Simulation summary

Compound & Space group & Functional & Remark & Pugh ratio (K/G) & Longitudinal wave speed c$_L$ [km/s] & Transverse speed of sound [km/s] & Average acoustic velocity [km/s] & Debye temperature T$_D$ [K] & Minimal lattice thermal conductivity (k$_{min}$) [W/(m·K)] \\
\hline
magnesium iron fluoride MgFeF$_4$ & P$\bar{1}$, #2 & r2SCAN+U & - & 1.97 & 5.58 & 3.07 & 3.42 & 450 & 1.3 \\
intermetallic LaRhCu$_4$ & Cmmm, #65 & DFT-r2SCAN & metallic, and in good metals electrons carry most of the heat & 2.48 & 4.74 & 2.43 & 2.72 & 324 & 0.85 \\
intermetallic WPt$_6$Zn & P4/mmm, #123 & DFT-r2SCAN & metallic, and in good metals electrons carry most of the heat & 2.62 & 4.47 & 2.25 & 2.52 & 304 & 0.82 \\
intermetallic ZrMn$_6$GaSn$_5$ & P$\bar{6}$m2, #187 & DFT-r2SCAN & metallic, and in good metals electrons carry most of the heat & 1.27 & 4.34 & 2.69 & 2.96 & 336 & 0.78 \\